Formula; Space group; System; Method; Remark; Result
Sc2SnP; Cmcm; -; r²SCAN; without LO-TO splitting; top optical phonon 368 cm⁻¹
Sn2CaSrTe4; P2/m; -; r2SCAN+rVV10; -; "mean phonon frequency (Sr) 111 cm-1; mean phonon frequency (Ca) 147 cm-1; mean phonon frequency (Sn) 71 cm-1; mean phonon frequency (Te) 85 cm-1"
RuCoLa2Ge2; P-4m2; -; r²SCAN; -; "field gradient Vzz (La) -0.75 ×10²¹ V/m²; field gradient's asymmetry (La) 0.21; quadrupole coupling size (La) 3.73 MHz; highest NQR line (La) 0.795 MHz; field gradient Vzz (Co) -6.02 ×10²¹ V/m²; field gradient's asymmetry (Co) 0.00"
C12H14CuO7P2; C2/c; -; r2SCAN+rVV10; -; "energy above hull 132 meV/atom; cohesive energy 4.93 eV/atom; density 1.91 g/cm³"
ordered Mg0.5Zn2.5Ga; Immm; -; r²SCAN; -; "wavelength (dip in reflectance) 520 nm; reflectance (dip in reflectance) 70 %"
MnSrP; P4/nmm; at 3 GPa; PBEsol+DMFT; -; "largest lasting moment of a d shell in the paramagnet 1.501 μB; largest instantaneous moment of a d shell 2.355 μB; mass enhancement of the quasiparticles 2.957"
α-manganese bismuth; -; -; r²SCAN; -; "reflectance (450 nm) 53 %; reflectance (550 nm) 52 %; reflectance (633 nm) 48 %; reflectance (650 nm) 49 %"
ZrHfCa3O7; I4mm; on the lattice of Ca3HfTiO7; evGW0@r2SCAN; -; calculated band gap 5.48 eV
MgSrN; Cmcm; -; r2SCAN+rVV10; -; "absorption of a small sphere in water (400 to 700 nm) 13 μm²/μm³; absorption of a small sphere in water (700 to 1350 nm) 30 μm²/μm³"
SnPt2Mg3Ca2; Cm; -; r²SCAN; -; resistivity times mean free path along worst axis 50.7 ×10⁻¹⁶ Ω m²
SnTeS4; P2/m; +3% shear strain between [100] and [010]; N12; -; calculated band gap 0.86 eV
GaIrRuSc; Pmmm; -; r²SCAN; -; "field gradient Vzz (Sc) -0.43 ×10²¹ V/m²; field gradient's asymmetry (Sc) 0.95; quadrupole coupling size (Sc) 2.28 MHz; highest NQR line (Sc) 0.441 MHz; field gradient Vzz (Ru) 4.14 ×10²¹ V/m²; field gradient's asymmetry (Ru) 0.85"
a-Al2HfO5; -; point defect Fe_Al; HSE; "this method failed its lab check; a learned potential made the glass"; "standard deviation over sites of the transition level above valence band (+1/0) 0.14 eV; standard deviation over sites of the transition level above valence band (0/-1) 0.12 eV; standard deviation over sites of the transition level above valence band (-1/-2) 0.34 eV"
Ga2Zn2Ni3; R-3m; -; r²SCAN; -; "field gradient Vzz (Zn) -4.25 ×10²¹ V/m²; field gradient's asymmetry (Zn) 0.00; quadrupole coupling size (Zn) 12.5 MHz; highest NQR line (Zn) 3.76 MHz; field gradient Vzz (Ga) 7.65 ×10²¹ V/m²; field gradient's asymmetry (Ga) 0.00"
Mn2AgCsCl6; C2/c; -; r2SCAN+U+rVV10; -; "field gradient Vzz (Mn) 3.07 ×10²¹ V/m²; field gradient's asymmetry (Mn) 0.97; quadrupole coupling size (Mn) 24.5 MHz; highest NQR line (Mn) 6.52 MHz"
BaSrAs3; Cmmm; -; r2SCAN+rVV10; -; resistivity times mean free path along worst axis 66.9 ×10⁻¹⁶ Ω m²
In3AuCa2; Pmm2; -; r²SCAN; -; "interband ε2 (3 eV) 11; interband ε2 (5 eV) 5.2"
Ti9O2N4(10-10) surface; P-3c1; top layer Ti2.5O2 (out of Ti3O2), then Ti3N2 and, on the other side, top layer 0.5 Ti (out of Ti3O2), then Ti3N2; r²SCAN; -; "mean surface energy 2.52 J/m²; mean tensile surface stress averaged over directions 0.2 N/m"
La3FeCu; C2/m; -; r²SCAN; -; "magnetisation 0.23 T; spin polarisation at Fermi level -15 %"
NdBiSbO4Cl; I4/mmm; -; GGA-PBEsol; -; "density 7.377 g/cm³; mean distance to the nearest neighbour 2.319 Å; lattice constant a 5.446 Å; lattice constant c 17.44 Å; mean distance from the Cl site to its 20 nearest neighbours 3.483 Å"
Co4Rh; I4/m; +2% biaxial strain in the (001) plane, other dimensions held; SevenNet-l3i5 (machine-learned potential); -; lowest optical phonon at the zone centre (negative if imaginary) 133.9 cm⁻¹
KBaPO4 (potassium barium phosphate); Pnma; -; r²SCAN; -; "mean Bader charge (K) 0.87 e; mean Bader charge (Ba) 1.66 e; mean Bader charge (P) 3.84 e; mean Bader charge (O) -1.59 e"
La2BaSe4; Pnma; -; r2SCAN+rVV10; -; energy of formation -2.38 eV per atom
FrCdCmSe3; Cmcm; -; r2SCAN+rVV10; -; "mean Bader charge (Fr) 0.82 e; mean Bader charge (Cd) 0.66 e; mean Bader charge (Cm) 1.77 e; mean Bader charge (Se) -1.08 e"
ordered Sn0.25Si0.75; Cmcm; -2.25% biaxial strain in the (100) plane; HSE; -; calculated band gap 0.00 eV
Cu6AgPt; P4/mmm; point defect Li_Ag, 1 in 4; r²SCAN; -; density of states within about 0.4 eV of the Fermi level 0.275 states/eV per atom
orthorhombic NiSi(111) on a CaCu5-type YCo5(10-10) substrate; -; -; r2SCAN+rVV10; -; "work of separation 3.95 J/m²; shortest distance across 2.34 Å; contact potential 0.00 eV"
Al4CuRh5; P4/mmm; -; GGA-PBEsol; -; "lowest optical phonon at the zone centre (negative if imaginary) 75.97 cm⁻¹; resistivity from phonons at 300 K (in the basal plane) 7.860 μΩ cm; resistivity from phonons at 300 K (along c) 10.89 μΩ cm; electron-phonon coupling constant λ 0.135; electrons' mean free path at 300 K 25.39 nm"
PdRhAs; P-62m; +1% uniaxial strain along [0001]; PET-OMAD-S (machine-learned potential); -; "energy relative to the unstrained cell 0.417 meV/atom; uniaxial stress, positive in tension 0.940 GPa"
Ni2W3N; P4_132; neutral point defect V_Ni, 24-atom cell; PBEsol+DMFT; -; "largest lasting moment of a d shell in the paramagnet 0.072 μB; largest instantaneous moment of a d shell 1.066 μB"
CaAlO4B; Ccc2; -; r²SCAN; -; "bulk over shear modulus 3.17; longitudinal sound speed 7.16 km/s; transverse sound speed 3.38 km/s; mean sound speed 3.80 km/s; Debye temperature 482 K; minimum lattice thermal conductivity 1.4 W/(m K)"
inverse perovskite AlSc3C; -; -; HSE06 + SOC; -; "undoped Seebeck coefficient with scattering by density of states (300 K) 13 μV/K; undoped Seebeck coefficient with scattering by density of states (600 K) 13 μV/K; undoped Seebeck coefficient with scattering by density of states (900 K) 8 μV/K"